Within r²SCAN+rVV10, La3Te (Pnma) is found to have an energy above hull of 26 meV/atom, a cohesive energy of 4.70 eV/atom, a states at Fermi level of 1.15 per eV per atom, an unenhanced Sommerfeld coefficient of 10.88 mJ/(mol K²), a density of 6.73 g/cm³ and a formation energy with spin-orbit coupling of -0.898 eV/atom.
A slab model of the (001) surface of ScVSb (approximately 13 Å thick, indexed in the ordered unit cell, with Y on the outermost Sc sites) was studied in PBEsol+DMFT, where its electronic heat capacity coefficient γ equals 10.149 mJ/(mol K²).
Within r2SCAN, CaRh3C (Pm-3m) is found to have an energy above hull of 0.0 meV/atom, a cohesive energy of 5.49 eV/atom, a states at Fermi level of 0.72 per eV per atom, an unenhanced Sommerfeld coefficient of 8.55 mJ/(mol K²) and a density of 8.49 g/cm³.
TiTaSb (I4/mmm) was studied in PBEsol+DMFT, where its electronic heat capacity coefficient γ equals 5.007 mJ/(mol K²).
Within r2SCAN, Nb5Rh6Sn (Cmmm) is found to have an energy above hull of 58 meV/atom, a cohesive energy of 6.12 eV/atom, a states at Fermi level of 0.78 per eV per atom, an unenhanced Sommerfeld coefficient of 22.1 mJ/(mol K²), a density of 10.5 g/cm³ and a formation energy with spin-orbit coupling of -0.446 eV/atom.
Within r2SCAN, Ti5Fe4Ir (P4/mmm) is found to have an energy above hull of 19 meV/atom, a cohesive energy of 5.31 eV/atom, a states at Fermi level of 0.55 per eV per atom, an unenhanced Sommerfeld coefficient of 13.0 mJ/(mol K²), a density of 7.93 g/cm³ and a formation energy with spin-orbit coupling of -0.385 eV/atom.
La2W2C3 (C2/m) was studied in r2SCAN, where its energy above hull equals 24 meV/atom, its cohesive energy equals 6.90 eV/atom, its states at Fermi level equals 0.33 per eV per atom, its unenhanced Sommerfeld coefficient equals 5.39 mJ/(mol K²), its density equals 9.80 g/cm³ and its formation energy with spin-orbit coupling equals -0.230 eV/atom.
ordered ZnSe0.2S0.8 (I-4m2) was studied in r2SCAN, where its vibrational entropy (50 K) equals 7.0 J/(mol K), its vibrational entropy (100 K) equals 20.4 J/(mol K), its vibrational entropy (200 K) equals 44.4 J/(mol K), its vibrational entropy (298 K) equals 61.6 J/(mol K), its vibrational entropy (600 K) equals 94.8 J/(mol K) and its vibrational entropy (1000 K) equals 120.0 J/(mol K).
Within r²SCAN, harmonic, at constant volume, Ti4GeN3 (P6_3/mmc) (element: Ge) is found to have a harmonic heat capacity at 298 K by r2SCAN of 154.4 J/(mol K).
Within r²SCAN+rVV10, amorphous Hf77Si9Zr9Ta5 oxide (remark: a learned potential made the glass) is found to have a vibrational entropy at 300 K of 2.35 k_B per atom and a zero-point energy of 71.3 meV/atom.
Within PBEsol+DMFT, Ni4SiGe (Imma) is found to have an electronic heat capacity coefficient γ of 3.210 mJ/(mol K²).
Within r2SCAN, Ti5Si2Bi2 (Cmce) is found to have an energy above hull of 38 meV/atom, a cohesive energy of 4.70 eV/atom, a states at Fermi level of 0.75 per eV per atom, an unenhanced Sommerfeld coefficient of 15.93 mJ/(mol K²), a density of 7.21 g/cm³ and a formation energy with spin-orbit coupling of -0.534 eV/atom.
VSiTe (P4/nmm) was studied in r²SCAN+rVV10, where its energy above hull equals 150 meV/atom, its cohesive energy equals 4.46 eV/atom, its states at Fermi level equals 0.63 per eV per atom, its unenhanced Sommerfeld coefficient equals 4.47 mJ/(mol K²), its density equals 5.95 g/cm³ and its formation energy with spin-orbit coupling equals -0.367 eV/atom.
Within PET-OMAD-S (machine-learned potential), Al2BSb3 (I-4m2) is found to have a lowest optical phonon at the zone centre (negative if imaginary) of 58.09 cm⁻¹, a mean linear thermal expansion coefficient at 300 K of 4.832 10⁻⁶/K, a mean Grüneisen parameter at 300 K of 0.616, a heat capacity at constant pressure at 300 K of 131.88 J/(mol K) and an entropy at 298.15 K of 179.16 J/(mol K).
MgIn6Bi2 (C2/c) was studied in r²SCAN+rVV10, where its energy above hull equals 65 meV/atom, its cohesive energy equals 2.54 eV/atom, its states at Fermi level equals 0.41 per eV per atom, its unenhanced Sommerfeld coefficient equals 8.73 mJ/(mol K²), its density equals 7.69 g/cm³ and its formation energy with spin-orbit coupling equals -0.001 eV/atom.
Within r2SCAN, Sc2Zn17 (R-3m) is found to have an energy above hull of 0.0 meV/atom, a cohesive energy of 1.95 eV/atom, a states at Fermi level of 0.23 per eV per atom, an unenhanced Sommerfeld coefficient of 10.5 mJ/(mol K²) and a density of 7.05 g/cm³.
Within r2SCAN, Y2IrPdGa4 (Amm2) is found to have an energy above hull of 9 meV/atom, a cohesive energy of 4.70 eV/atom, a states at Fermi level of 0.48 per eV per atom, an unenhanced Sommerfeld coefficient of 9.04 mJ/(mol K²), a density of 8.59 g/cm³ and a formation energy with spin-orbit coupling of -0.843 eV/atom.
Y6AlSe3 (P2_1/m) was studied in r²SCAN+rVV10, where its energy above hull equals 84 meV/atom, its cohesive energy equals 5.05 eV/atom, its states at Fermi level equals 0.53 per eV per atom, its unenhanced Sommerfeld coefficient equals 12.4 mJ/(mol K²) and its density equals 5.01 g/cm³.
Within r2SCAN, V2PdPt3 (Cmmm) is found to have an energy above hull of 41 meV/atom, a cohesive energy of 5.60 eV/atom, a states at Fermi level of 0.90 per eV per atom, an unenhanced Sommerfeld coefficient of 12.72 mJ/(mol K²), a density of 15.01 g/cm³ and a formation energy with spin-orbit coupling of -0.506 eV/atom.
EuPdPtAl2 (P4/nmm) was studied in r2SCAN, where its energy above hull equals 0.0 meV/atom, its cohesive energy equals 4.83 eV/atom, its states at Fermi level equals 0.71 per eV per atom, its unenhanced Sommerfeld coefficient equals 8.35 mJ/(mol K²), its density equals 8.77 g/cm³ and its formation energy with spin-orbit coupling equals -0.998 eV/atom.
AgRhTe4 (P2/m) was studied in r²SCAN+rVV10, where its energy above hull equals 29 meV/atom, its cohesive energy equals 3.41 eV/atom, its states at Fermi level equals 0.33 per eV per atom, its unenhanced Sommerfeld coefficient equals 4.74 mJ/(mol K²), its density equals 7.62 g/cm³ and its formation energy with spin-orbit coupling equals -0.240 eV/atom.
Within r²SCAN+U+rVV10, SrAg2NiCl8 (P2/m) is found to have an energy above hull of 102 meV/atom, a states at Fermi level of 0.33 per eV per atom, an unenhanced Sommerfeld coefficient of 9.4 mJ/(mol K²) and a density of 3.74 g/cm³.
Within r2SCAN, Co5NiPt6 (Immm) is found to have an energy above hull of 3 meV/atom, a cohesive energy of 5.33 eV/atom, a states at Fermi level of 0.74 per eV per atom, an unenhanced Sommerfeld coefficient of 21.0 mJ/(mol K²), a density of 15.79 g/cm³ and a formation energy with spin-orbit coupling of -0.125 eV/atom.
ScPS4 (P-1) was studied in r²SCAN+rVV10, where its vibrational entropy (50 K) equals 13.2 J/(mol K), its vibrational entropy (100 K) equals 43.2 J/(mol K), its vibrational entropy (200 K) equals 103.8 J/(mol K), its vibrational entropy (298 K) equals 150.6 J/(mol K), its vibrational entropy (600 K) equals 246.0 J/(mol K) and its vibrational entropy (1000 K) equals 320.4 J/(mol K).
Within r2SCAN, Zr6AlAs2 (P-62m) is found to have an energy above hull of 31 meV/atom, a cohesive energy of 5.66 eV/atom, a states at Fermi level of 0.26 per eV per atom, an unenhanced Sommerfeld coefficient of 5.49 mJ/(mol K²) and a density of 6.56 g/cm³.
ordered W0.5Mo0.5Pt (P4/mmm) was studied in PBEsol+DMFT, where its electronic heat capacity coefficient γ equals 4.188 mJ/(mol K²).
HfMoSi (Pnma) was studied in r2SCAN, where its specific heat at 300 K equals 0.225 J/(g K) and its electrons part of heat capacity equals 0.9 J/(mol K).
CoNi2Ir3 (C2/m) was studied in r2SCAN, where its energy above hull equals 34 meV/atom, its cohesive energy equals 5.88 eV/atom, its states at Fermi level equals 1.01 per eV per atom, its unenhanced Sommerfeld coefficient equals 14.28 mJ/(mol K²), its density equals 16.33 g/cm³ and its formation energy with spin-orbit coupling equals 0.004 eV/atom.
CuAl with 2 of 10 Cu atoms replaced by Au was studied in r2SCAN, where its volume change on forming from the elements equals 0.923 %, its heat of formation equals -0.274 eV/atom and its energy above competing phases equals 0.035 eV/atom.
Nb3Co5B2 (P4/mbm) was studied in r2SCAN, where its energy above hull equals 56 meV/atom, its cohesive energy equals 5.84 eV/atom, its states at Fermi level equals 0.57 per eV per atom, its unenhanced Sommerfeld coefficient equals 13.3 mJ/(mol K²) and its density equals 8.54 g/cm³.
Hf2Ta2C3 (R-3m) was studied in r²SCAN, harmonic, where its ratio of the lowest phonon gap's upper edge to its lower (1 if there is no gap) by r2SCAN equals 2.15, its zero-point energy by r2SCAN equals 64.4 meV per atom and its vibrational entropy at 298 K by r2SCAN equals 150.5 J/(mol K).
Within r²SCAN+rVV10, Y8SiP3Te4 (R-3m) is found to have an energy above hull of 7 meV/atom, a cohesive energy of 5.47 eV/atom, a states at Fermi level of 0.34 per eV per atom, an unenhanced Sommerfeld coefficient of 12.8 mJ/(mol K²), a density of 5.35 g/cm³ and a formation energy with spin-orbit coupling of -1.699 eV/atom.